According to r2SCAN, Rb2MgH4 (Pnma) has an EFG V_zz (Mg) of 0.46 ×10²¹ V/m², a Mg-site field-gradient asymmetry parameter of 0.65, a Mg NQCC (absolute value) of 2.21 MHz and a maximum magnesium nuclear quadrupole resonance (NQR) frequency of 0.620 MHz.

According to r²SCAN+rVV10, CHKN4O (P21/c) has an EFG V_zz (K) of -1.62 ×10²¹ V/m², a K-site field-gradient asymmetry parameter of 0.40, a K NQCC (absolute value) of 2.36 MHz, a maximum potassium nuclear quadrupole resonance (NQR) frequency of 1.21 MHz, an EFG V_zz (C) of 1.65 ×10²¹ V/m² and a C-site field-gradient asymmetry parameter of 0.97.

At the r2SCAN level, ThNi5 (P6/mmm, hexagonal) shows an EFG V_zz (Th) of 13.1 ×10²¹ V/m², a Th-site field-gradient asymmetry parameter of 0.00, a Th NQCC (absolute value) of 988 MHz and a maximum thorium nuclear quadrupole resonance (NQR) frequency of 296 MHz.

At the r2SCAN level, Sc4ZrNi2Bi (I4/mcm, tetragonal) shows an EFG V_zz (Bi) of 21.8 ×10²¹ V/m², a Bi-site field-gradient asymmetry parameter of 0.00, a Bi NQCC (absolute value) of 222 MHz and a maximum bismuth nuclear quadrupole resonance (NQR) frequency of 37.1 MHz.

At the r2SCAN level, La2RhIn8 (P4/mmm) shows an EFG V_zz (La) of 0.24 ×10²¹ V/m², a La-site field-gradient asymmetry parameter of 0.00, a La NQCC (absolute value) of 1.19 MHz and a maximum lanthanum nuclear quadrupole resonance (NQR) frequency of 0.255 MHz.

According to r²SCAN+U, LiCu(SO4)F (C2/c) has an EFG V_zz (Li) of 0.086 ×10²¹ V/m², a Li-site field-gradient asymmetry parameter of 0.36, a Li NQCC (absolute value) of 0.084 MHz, a maximum lithium nuclear quadrupole resonance (NQR) frequency of 0.043 MHz, an EFG V_zz (Cu) of -19.8 ×10²¹ V/m² and a Cu-site field-gradient asymmetry parameter of 0.26.

According to r²SCAN+rVV10, Zr4SnTe5 (C2/m) has an EFG V_zz (Sn) of -1.49 ×10²¹ V/m² and a Sn-site field-gradient asymmetry parameter of 0.15.

At the r²SCAN+U level, La2FeGaO6 (P2_1/c, monoclinic) shows an EFG V_zz (La) of -11.2 ×10²¹ V/m², a La-site field-gradient asymmetry parameter of 0.27, a La NQCC (absolute value) of 55.8 MHz, a maximum lanthanum nuclear quadrupole resonance (NQR) frequency of 11.9 MHz, an EFG V_zz (Fe) of -0.50 ×10²¹ V/m² and a Fe-site field-gradient asymmetry parameter of 0.45.

At the r2SCAN level, Y4GaPS2 (P2/m) shows an EFG V_zz (Ga) of 8.30 ×10²¹ V/m², a Ga-site field-gradient asymmetry parameter of 0.27, a Ga NQCC (absolute value) of 34.3 MHz, a maximum gallium nuclear quadrupole resonance (NQR) frequency of 17.4 MHz, an EFG V_zz (P) of 1.06 ×10²¹ V/m² and a P-site field-gradient asymmetry parameter of 0.29.

At the r2SCAN level, YRh2Ge2 (P4/nmm, tetragonal) shows an EFG V_zz (Y) of 2.32 ×10²¹ V/m² and an Y-site field-gradient asymmetry parameter of 0.00.

At the r²SCAN+rVV10 level, Ba2Rh3AgBi4 (P-4m2, tetragonal) shows an EFG V_zz (Ba) of -1.96 ×10²¹ V/m², a Ba-site field-gradient asymmetry parameter of 0.49, a Ba NQCC (absolute value) of 11.2 MHz, a maximum barium nuclear quadrupole resonance (NQR) frequency of 5.81 MHz, an EFG V_zz (Ag) of 2.27 ×10²¹ V/m² and an Ag-site field-gradient asymmetry parameter of 0.00.

According to r2SCAN, Mg5PdAu4 (P4/mmm, tetragonal) has an EFG V_zz (Pd) of 0.89 ×10²¹ V/m², a Pd-site field-gradient asymmetry parameter of 0.00, a Pd NQCC (absolute value) of 14.1 MHz and a maximum palladium nuclear quadrupole resonance (NQR) frequency of 4.24 MHz.

According to r2SCAN, Y3MgRh2 (P4/mmm) has an EFG V_zz (Mg) of 0.53 ×10²¹ V/m², a Mg-site field-gradient asymmetry parameter of 0.00, a Mg NQCC (absolute value) of 2.54 MHz, a maximum magnesium nuclear quadrupole resonance (NQR) frequency of 0.763 MHz, an EFG V_zz (Rh) of -1.43 ×10²¹ V/m² and a Rh-site field-gradient asymmetry parameter of 0.00.

At the r2SCAN level, AuZr4S8 (F-43m, cubic) shows an EFG V_zz (Au) of 0.00 ×10²¹ V/m², an EFG V_zz (Zr) of 0.47 ×10²¹ V/m², a Zr-site field-gradient asymmetry parameter of 0.00, a Zr NQCC (absolute value) of 2.00 MHz and a maximum zirconium nuclear quadrupole resonance (NQR) frequency of 0.599 MHz.

According to r2SCAN, Ca3Ga2 (Immm, orthorhombic) has an EFG V_zz (Ga) of 7.75 ×10²¹ V/m², a Ga-site field-gradient asymmetry parameter of 0.51, a Ga NQCC (absolute value) of 32.0 MHz and a maximum gallium nuclear quadrupole resonance (NQR) frequency of 16.7 MHz.

According to r2SCAN, Ca4ScZn5 (P4/mmm, tetragonal) has an EFG V_zz (Sc) of 2.29 ×10²¹ V/m², a Sc-site field-gradient asymmetry parameter of 0.00, a Sc NQCC (absolute value) of 12.2 MHz and a maximum scandium nuclear quadrupole resonance (NQR) frequency of 2.61 MHz.

At the r²SCAN+rVV10 level, Cs2ZrI4Cl2 (C2/m) shows an EFG V_zz (Cs) of -1.49 ×10²¹ V/m², a Cs-site field-gradient asymmetry parameter of 0.84, a Cs NQCC (absolute value) of 0.123 MHz, a maximum cesium nuclear quadrupole resonance (NQR) frequency of 0.024 MHz, an EFG V_zz (Zr) of -9.42 ×10²¹ V/m² and a Zr-site field-gradient asymmetry parameter of 0.07.

According to r2SCAN, Sr2ZrIrO6 (P2_1/c, monoclinic) has an EFG V_zz (Sr) of -3.28 ×10²¹ V/m², a Sr-site field-gradient asymmetry parameter of 0.68, a Sr NQCC (absolute value) of 24.2 MHz, a maximum strontium nuclear quadrupole resonance (NQR) frequency of 3.87 MHz, an EFG V_zz (Zr) of 0.53 ×10²¹ V/m² and a Zr-site field-gradient asymmetry parameter of 0.68.

At the r2SCAN level, ordered Hf0.5Zr0.5Mo2 (F-43m, cubic) shows an EFG V_zz (Hf) of 0.00 ×10²¹ V/m², an EFG V_zz (Zr) of 0.00 ×10²¹ V/m², an EFG V_zz (Mo) of 0.92 ×10²¹ V/m², a Mo-site field-gradient asymmetry parameter of 0.00, a Mo NQCC (absolute value) of 0.490 MHz and a maximum molybdenum nuclear quadrupole resonance (NQR) frequency of 0.147 MHz.

At the r2SCAN level, Tb(SeO3)Cl (Pnma, orthorhombic) shows an EFG V_zz (Se) of -36.1 ×10²¹ V/m², a Se-site field-gradient asymmetry parameter of 0.17, an EFG V_zz (Cl) of 5.17 ×10²¹ V/m², a Cl-site field-gradient asymmetry parameter of 0.34, a Cl NQCC (absolute value) of 10.2 MHz and a maximum chlorine nuclear quadrupole resonance (NQR) frequency of 5.20 MHz.

According to r2SCAN, Ca3B2N4 (Immm) has an EFG V_zz (B) of -3.47 ×10²¹ V/m², a B-site field-gradient asymmetry parameter of 0.03, a B NQCC (absolute value) of 3.40 MHz, a maximum boron nuclear quadrupole resonance (NQR) frequency of 1.70 MHz, an EFG V_zz (N) of -1.73 ×10²¹ V/m² and a N-site field-gradient asymmetry parameter of 0.41.

According to r2SCAN, CaCoN3 (Pmma) has an EFG V_zz (Ca) of -1.26 ×10²¹ V/m², a Ca-site field-gradient asymmetry parameter of 0.95, a Ca NQCC (absolute value) of 1.25 MHz, a maximum calcium nuclear quadrupole resonance (NQR) frequency of 0.241 MHz, an EFG V_zz (Co) of -6.34 ×10²¹ V/m² and a Co-site field-gradient asymmetry parameter of 0.44.

According to r2SCAN, Sr2CaPt2 (P4/mbm) has an EFG V_zz (Sr) of 5.79 ×10²¹ V/m², a Sr-site field-gradient asymmetry parameter of 0.49, a Sr NQCC (absolute value) of 42.7 MHz, a maximum strontium nuclear quadrupole resonance (NQR) frequency of 6.98 MHz, an EFG V_zz (Ca) of 2.88 ×10²¹ V/m² and a Ca-site field-gradient asymmetry parameter of 0.00.

At the r2SCAN level, Tb3Cu3Sb4 (I-43d, cubic) shows an EFG V_zz (Cu) of 0.33 ×10²¹ V/m², a Cu-site field-gradient asymmetry parameter of 0.00, a Cu NQCC (absolute value) of 1.75 MHz, a maximum copper nuclear quadrupole resonance (NQR) frequency of 0.877 MHz, an EFG V_zz (Sb) of -16.9 ×10²¹ V/m² and a Sb-site field-gradient asymmetry parameter of 0.00.

According to r²SCAN+rVV10, KPbLaCl6 (P4_2nm, tetragonal) has an EFG V_zz (La) of -4.75 ×10²¹ V/m², a La-site field-gradient asymmetry parameter of 1, a La NQCC (absolute value) of 23.6 MHz and a maximum lanthanum nuclear quadrupole resonance (NQR) frequency of 4.52 MHz.

According to r2SCAN, La5CuIn4 (P4/mmm, tetragonal) has an EFG V_zz (Cu) of 0.88 ×10²¹ V/m², a Cu-site field-gradient asymmetry parameter of 0.00, a Cu NQCC (absolute value) of 4.70 MHz and a maximum copper nuclear quadrupole resonance (NQR) frequency of 2.35 MHz.

At the r2SCAN level, BaAgGe2 (Cmcm, orthorhombic) shows an EFG V_zz (Ba) of -5.49 ×10²¹ V/m², a Ba-site field-gradient asymmetry parameter of 0.12, a Ba NQCC (absolute value) of 31.3 MHz, a maximum barium nuclear quadrupole resonance (NQR) frequency of 15.7 MHz, an EFG V_zz (Ag) of 15.8 ×10²¹ V/m² and an Ag-site field-gradient asymmetry parameter of 0.58.

According to r2SCAN, Fe6Al2B (Fm-3m, cubic) has an EFG V_zz (Fe) of -5.48 ×10²¹ V/m², a Fe-site field-gradient asymmetry parameter of 0.00, an EFG V_zz (Al) of 0.00 ×10²¹ V/m² and an EFG V_zz (B) of 0.00 ×10²¹ V/m².

According to r²SCAN+rVV10, La8IrSe4S3 (R-3m) has an EFG V_zz (S) of -1.16 ×10²¹ V/m², a S-site field-gradient asymmetry parameter of 0.49, a S NQCC (absolute value) of 1.94 MHz and a maximum sulfur nuclear quadrupole resonance (NQR) frequency of 1.01 MHz.

According to r2SCAN, EuHgSn (P6_3mc, hexagonal) has an EFG V_zz (Eu) of 1.13 ×10²¹ V/m², a Eu-site field-gradient asymmetry parameter of 0.00, a Eu NQCC (absolute value) of 24.7 MHz, a maximum europium nuclear quadrupole resonance (NQR) frequency of 7.42 MHz, an EFG V_zz (Sn) of 1.06 ×10²¹ V/m² and a Sn-site field-gradient asymmetry parameter of 0.00.

According to r2SCAN, Y5AgGa2 (I4/mcm, tetragonal) has an EFG V_zz (Ag) of -3.77 ×10²¹ V/m², an Ag-site field-gradient asymmetry parameter of 0.00, an EFG V_zz (Ga) of 3.82 ×10²¹ V/m², a Ga-site field-gradient asymmetry parameter of 0.69, a Ga NQCC (absolute value) of 15.8 MHz and a maximum gallium nuclear quadrupole resonance (NQR) frequency of 8.49 MHz.

According to r2SCAN, Ba2Ag6ZnGa (R-3m, rhombohedral) has an EFG V_zz (Ba) of -4.78 ×10²¹ V/m², a Ba-site field-gradient asymmetry parameter of 0.00, a Ba NQCC (absolute value) of 27.3 MHz, a maximum barium nuclear quadrupole resonance (NQR) frequency of 13.6 MHz, an EFG V_zz (Ag) of -9.94 ×10²¹ V/m² and an Ag-site field-gradient asymmetry parameter of 0.44.